Calculated properties

Compound	Space group	Functional	Remark	Result
O3-type NaCrS2	No. 166	r2SCAN	-	volume of the unit cell (hexagonal axes, Z = 3) 214.6 Å³
wurtzite CdS	-	Stillinger-Weber (force field)	-	volume of the unit cell 99.33 Å³; number of atoms in the cell 4
magnesium manganese nitride (MgMnN2)	No. 166	r2SCAN	-	volume of the unit cell (hexagonal axes) 108.5 Å³; number of atoms in the cell 12
GeSe	No. 216	r2SCAN+rVV10	-	volume of the unit cell (8 atoms) 244.9 Å³; volume per atom 30.62 Å³
intermetallic Nb2Mn	No. 139	r2SCAN	-	volume of the unit cell 93.54 Å³; number of formula units Z 2
magnesium aluminum boride (MgAlB4)	No. 71	r2SCAN	-	volume of the unit cell (12 atoms) 106.5 Å³
strontium magnesium oxide (SrMgO2)	No. 129	MS2	-	volume of the unit cell (Z = 2) 109.4 Å³; volume per atom 13.68 Å³
intermetallic BaCuZn3	No. 221	PBEsol	-	volume of the unit cell (5 atoms) 106.3 Å³
iridium boride (Ir2B)	No. 58	r2SCAN	-	volume of the unit cell 73.26 Å³; number of formula units Z 2
Pt2SSeTe2	Pm	r2SCAN+rVV10	-	volume of the unit cell 131.7 Å³; number of formula units Z 1; volume per atom 21.95 Å³
intermetallic AgCu2Al2	No. 8	r2SCAN	-	volume of the unit cell 138.6 Å³; number of atoms in the cell 10; volume per atom 13.86 Å³
cerium indium germanide (Ce2In3Ge3)	No. 47	r2SCAN	-	volume of the unit cell 185.2 Å³; number of formula units Z 1
IrCoNiSi6	I4mm	PET-MAD-S 1.6 (machine-learned potential)	-	volume of the unit cell (Z = 2) 244.3 Å³; volume per atom 13.57 Å³
molybdenum ruthenium silicide (MoRuSi)	No. 187	MACE-MPA-0 (machine-learned potential)	-	volume of the unit cell (Z = 1) 41.87 Å³
RbKAgP	P21/m	r2SCAN	-	volume of the unit cell 237.5 Å³; number of atoms in the cell 8
AgIn2NiBiSb	No. 5	r2SCAN	-	volume of the unit cell 263.7 Å³; number of atoms in the cell 12
ThCuAsSe	No. 62	r2SCAN	-	volume of the unit cell 366.6 Å³; number of formula units Z 4
TiMoCo4Ag2	P-4m2	EAM (force field)	-	volume of the unit cell (8 atoms) 114.0 Å³
Sr2In2O5	C2/m	r2SCAN	-	volume of the unit cell 266.5 Å³; number of formula units Z 2
cubic perovskite RbZnF3	No. 221	PBE	-	volume of the unit cell 74.05 Å³; number of formula units Z 1
scandium zirconium antimonide (Sc3ZrSb2)	No. 115	PET-MAD-S 1.6 (machine-learned potential)	-	volume of the unit cell 140.2 Å³; number of formula units Z 1
perovskite CaNiH3	-	MACE-MPA-0 (machine-learned potential)	-	volume of the unit cell 44.38 Å³; number of formula units Z 1
barium ruthenium zinc antimonide (Ba2Ru2ZnSb4)	No. 99	r2SCAN	-	volume of the unit cell 1960 Å³; number of atoms in the cell 72; volume per atom 27.22 Å³
cesium indium bismuth antimonide (CsInBiSb)	No. 12	r2SCAN+rVV10	-	volume of the unit cell (Z = 4) 626.9 Å³; volume per atom 39.18 Å³
intermetallic V3Ru3Ir2	No. 47	r2SCAN	-	volume of the unit cell (8 atoms) 109.0 Å³
NbSe2	P63/mmc	PBE+D3(BJ)	-	volume of the unit cell 123.6 Å³; number of atoms in the cell 6; volume per atom 20.59 Å³
Mg4TlSb3	P4/mmm	r2SCAN	-	volume of the unit cell 238.2 Å³; number of formula units Z 1
intermetallic VNi2Ga	No. 139	PET-OMat-S (machine-learned potential)	doubtful: it relaxed to a cell whose proportions differ from the given one's by over 8%	volume of the unit cell 97.09 Å³; number of formula units Z 2; volume per atom 12.14 Å³
orthorhombic PtGe	-	OFR2	-	volume of the unit cell (Z = 4) 129.8 Å³
TlNbI3Br2Cl	No. 1	r2SCAN+rVV10	-	volume of the unit cell 290.6 Å³; number of atoms in the cell 8
CoSeO4·5H2O	No. 2	r2SCAN+U	-	volume of the unit cell 378.8 Å³; number of atoms in the cell 42
BaSeF	No. 12	r2SCAN	-	volume of the unit cell 295.8 Å³; number of formula units Z 4